crystal & space group & system & experiment & method & remark & result \\
\hline
Nb2VCo3 & P63/mmc & - & - & r²SCAN & - & permittivity at 633 nm (ε1) 1.5; permittivity at 633 nm (ε2) 34 \\
film of tantalum (100) on monoclinic hafnium oxide (11$\bar{1}$) & - & - & - & r2SCAN+rVV10 & this method failed a lab check: work of separation & work of separation 2.30 J/m² \\
TiTaMn$_2$ & P4/mmm & - & - & r²SCAN & - & shear modulus 83.7 GPa; Young's modulus 221 GPa; Poisson ratio 0.32; density 10.3 g/cm³; hydrostatic bulk modulus 201 GPa; universal anisotropy index 0.68 \\
TmMn$_4$Al$_8$ & I4/mmm & - & - & r²SCAN & - & elastic constant (C11) 243 GPa; elastic constant (C12) 29.5 GPa; elastic constant (C13) 33.5 GPa; elastic constant (C33) 204 GPa; elastic constant (C44) 77.3 GPa; elastic constant (C66) 75.2 GPa \\
MnPt2Sn & Fm-3m & - & - & PBEsol+DMFT & - & largest lasting moment of a d shell in the paramagnet 3.922 μB; largest instantaneous moment of a d shell 4.017 μB \\
BiCrS2 & P21/m & - & - & r2SCAN+rVV10 & - & mean Bader charge (Bi) 0.49 e; mean Bader charge (Cr) 1.41 e; mean Bader charge (S) -0.95 e \\
ordered AgIn$_{0.5}$Al$_{0.5}$Te$_2$ & I$\bar{4}$ & hole transport & - & r2SCAN + spin-orbit coupling & The undoped crystal's own electrons and holes change the coefficient by 10 μV/K or more up to 10¹⁸ per cm³ at 900 K, and the second set's often at heavier doping and lower temperature too. Those values hang on the gap, and on giving electrons and holes the same relaxation time. r2SCAN usually makes a gap too narrow. HSE06 gives these bands a gap of 1.32 eV & highest power factor over relaxation time (300 K) 6.3 ×10¹⁰ W/(m K² s); highest power factor over relaxation time (600 K) 19 ×10¹⁰ W/(m K² s); highest power factor over relaxation time (900 K) 33 ×10¹⁰ W/(m K² s) \\
Cu$_2$CdSnTe$_3$S & Cm & hole transport & - & HSE06 + spin-orbit coupling & - & highest power factor over relaxation time (300 K) 6.0 ×10¹⁰ W/(m K² s); highest power factor over relaxation time (600 K) 23 ×10¹⁰ W/(m K² s); highest power factor over relaxation time (900 K) 44 ×10¹⁰ W/(m K² s) \\
ordered Mo$_{0.75}$W$_{0.25}$O$_3$ & Cm & (001) biaxial strain, ε = -1.2% & - & GGA-PBEsol & without LO-TO splitting & top optical phonon 1024 cm-1 \\
PbCoHBP$_2$O$_9$ & P$\bar{1}$ & - & - & r2SCAN+U shifted to the HSE06 gap & - & onset of direct absorption at 1 per μm 5.67 eV; theoretical onset above band gap 0.71 eV; onset of direct absorption at 10 per μm 6.61 eV; direct absorption at 589 nm 0.00 per μm; efficiency of an ideal solar cell 0.5 μm thick by direct absorption 0.0 % \\
BaAs$_2$P & C2/m & - & - & GGA-PBEsol & - & lowest optical phonon at the zone centre (negative if imaginary) 52.86 cm⁻¹ \\
EuInI$_3$ & Cmcm & - & - & r2SCAN+rVV10 & - & mean Bader charge (Eu) 1.47 e; mean Bader charge (In) 0.67 e; mean Bader charge (I) -0.71 e \\
SrAg2V4O12 & P4/nbm & - & - & r²SCAN & - & rms displacement along one axis at 298 K (Ag) 0.127 Å; rms displacement along one axis at 298 K (Sr) 0.094 Å; rms displacement along one axis at 298 K (V) 0.092 Å; rms displacement along one axis at 298 K (O) 0.118 Å \\
CaMg$_{30}$NbO$_{32}$ & P4/mmm & - & - & r²SCAN & - & mean electron mass 0.37 m_e \\
rock-salt TiC & - & - & resistivity = 60 μΩ cm (298 K) & r²SCAN & - & phonon-limited resistivity at 300 K 12.0 μΩ cm \\
CuAl$_6$(PO$_4$)$_4$(OH)$_8$·4H$_2$O & P$\bar{1}$ & - & - & r2SCAN+U & - & other spins edge below the valence band top 0.00 eV; other spins edge above the conduction band bottom 3.70 eV \\
FrGaS$_2$ & C2/c & - & - & r2SCAN + spin-orbit coupling & - & valence spin splitting 0.00 meV; valence spin splitting coefficient α 0.00 eV Å; conduction spin splitting 0.00 meV; conduction spin splitting coefficient α 0.00 eV Å \\
Hf$_3$AlC & Cmcm & - & - & linear response in r2SCAN & - & electron-phonon coupling λ 0.37 \\
Sr$_2$CuZn$_2$P$_3$ & P6$_3$/mmc & - & - & HSE06 + spin-orbit coupling & - & undoped conductivity over relaxation time (a, 600 K) 0.0040 ×10¹⁸ per Ω m s; undoped conductivity over relaxation time (a, 900 K) 0.11 ×10¹⁸ per Ω m s \\
MgAgGa2 & P4/mmm & - & - & r²SCAN & - & elastic constant (C11) 108 GPa; elastic constant (C12) 50.5 GPa; elastic constant (C13) 47.0 GPa; elastic constant (C33) 125 GPa; elastic constant (C44) 6.4 GPa; elastic constant (C66) 25.4 GPa \\
PtPdZn & I4mm & - & - & PET-OMat-S (machine-learned potential) & - & elastic constant C44 82.11 GPa; Poisson's ratio (Hill average) 0.348; longitudinal speed of sound in a polycrystal 4.235 km/s; transverse speed of sound in a polycrystal 2.043 km/s; elastic Debye temperature 278.4 K \\
Nb$_2$Cr$_2$C$_3$ & C2/m & - & - & PBEsol+DMFT at 600 K with a fixed double counting & - & magnetic ions' share of the states at the poorer edge of the gap by DMFT, taken as 0 if there is no gap or a wide band sets it 0.00 %; mean lasting moment of the Cr atoms by DMFT 0.34 μB \\
Sc$_2$HCl$_2$ & C2/m & - & - & r²SCAN & - & least plasma energy over polarisations 0.20 eV; ratio of the second-greatest to the greatest of the three principal plasma energies 0.92; share of sunlight that a flat surface absorbs 70 %; transmittance of daylight through a film 10 nm thick 49 %; plasmonic quality −ε1/ε2 at 633 nm 0.00; reflectance at 633 nm 32 % \\
Zr$_2$Pt$_3$ & Cmcm & - & - & r²SCAN & - & mean interband ε2 from 800 to 2500 nm 28 \\
BaZn$_2$(PO$_4$)$_2$ & P2$_1$/c & Zn antisite on the Ba site (ZnBa) & - & r2SCAN with HSE06 band edges & - & zero phonon line (hole capture at charge -2) 4.58 eV; relaxation energy (hole capture at charge -2) 1.86 eV; emission peak if radiative (hole capture at charge -2) 2.72 eV; emission width at 300 K (hole capture at charge -2) 0.80 eV \\
cinnabar-type HgSe & - & Cu substituting for Hg (CuHg) & - & r2SCAN+rVV10, against HSE06's band edges & - & defect's acceptor level, above the valence-band top 0.66 eV; defect's deepest level, from the nearer band edge 0.66 eV; peak of the defect's emission 0.56 eV; defect's classical barrier to capture 0.39 eV \\
Ba2RhPt & Amm2 & - & - & r²SCAN & - & plasma frequency 3.14 eV; rms Fermi velocity 4.86 ×10⁵ m/s; resistivity times mean free path 24.7 ×10⁻¹⁶ Ω m²; lowest plasma frequency 1.93 eV; highest plasma frequency 4.56 eV; resistivity times mean free path along best axis 11.4 ×10⁻¹⁶ Ω m² \\
CaTa$_3$ON$_5$ & Cmcm & - & - & HSE & - & electronic permittivity 7.96; lowest optical vibration at Γ -86 cm⁻¹; highest vibration at Γ, with the longitudinal shift 891 cm⁻¹ \\
Nb$_4$C$_3$S$_2$ & P$\bar{3}$m1 & gap: HSE06, wavelength: 248, period: 100, width: 30, height: 150 & - & r2SCAN+rVV10, with independent particles & - & film's refractive index n at 248 nm 2.94; film's extinction coefficient k at 248 nm 2.07 \\
orthorhombic Ge4LaNi2Sr & #38 & - & - & r²SCAN & - & interband ε2 (0.5 eV) 47; interband ε2 (0.75 eV) 33; interband ε2 (1 eV) 21; interband ε2 (1.25 eV) 17; interband ε2 (1.5 eV) 15; interband ε2 (2 eV) 13 \\
AlTaO$_4$ & I4$_1$/a & - & - & r²SCAN & - & electron density of states mass 4.6 m_e; effective density of conduction states at 300 K 2.5e+20 per cm³; distance to the next conduction band 0.00 eV; hole mass 3.4 m_e; hole density of states mass 5.5 m_e; effective density of valence states at 300 K 3.2e+20 per cm³ \\
NaAgSnCl$_6$ & P$\bar{3}$1c & - & - & r2SCAN+rVV10 & - & field gradient Vzz (Na) 0.25 ×10²¹ V/m²; field gradient's asymmetry (Na) 0.00; quadrupole coupling size (Na) 0.623 MHz; highest NQR line (Na) 0.311 MHz; field gradient Vzz (Ag) -0.51 ×10²¹ V/m²; field gradient's asymmetry (Ag) 0.00 \\